Ru2 Zr1 in P6<sub>3</sub>/mmc was studied in DFT-r2SCAN, where its electron-phonon resistivity at 300 K equals 120.0 micro-ohm cm. N on Te's site in CdAlSbTe in R3m (in the growth that favours it most) was studied in r2SCAN+rVV10 with HSE06 band edges, where its E<sub>f</sub>(q = 0, E<sub>F</sub> = E<sub>VBM</sub>) equals 3.99 eV and its E<sub>f</sub>(q = -1, E<sub>F</sub> = E<sub>VBM</sub>) equals 4.04 eV. CsCl-type LaTl in Pm-3m was studied in DFT-r2SCAN, where its net magnetic moment μ equals 0.00 μ_B/atom. Within r2SCAN+rVV10, C<sub>10</sub>H<sub>24</sub>Ga<sub>2</sub>I<sub>6</sub>P<sub>2</sub> in P-1 is found to have an average Bader volume per Ga atom of 14.8 Å³, an average Bader volume per C atom of 10.6 Å³, an average Bader volume per P atom of 11.3 Å³, an average Bader volume per H atom of 6.8 Å³ and an average Bader volume per I atom of 51.2 Å³. Within DFT-r2SCAN, the RbCON<sub>4</sub>H(011) surface in P-1 (top layer N, then N and N, from the bulk band edges) is found to have a surface EA of 2.02 eV. ordered Al<sub>2</sub>Ge<sub>0.5</sub>Si<sub>0.5</sub>Te in I-42m was studied in r2SCAN+rVV10, where its net magnetic moment μ equals 0.00 μ_B/atom. Holes in Sr2Sc2O5 in P4/mmm was studied in r2SCAN+SOC, where its Seebeck coefficient α for a doping density of 1e+18/cm³ at 900 K equals 715 uV/K, its Seebeck coefficient α for a doping density of 1e+19/cm³ at 900 K equals 517 uV/K, its Seebeck coefficient α for a doping density of 1e+20/cm³ at 900 K equals 321 uV/K and its Seebeck coefficient α for a doping density of 1e+21/cm³ at 900 K equals 150 uV/K. Ge1 O8 Ru3 in Immm was studied in DFT-r2SCAN, where its max. atomic moment equals 1.02 Bohr magnetons, its μ_0M_s equals 0.19 T and its magnitude of the spin polarization at the Fermi level equals 57 %.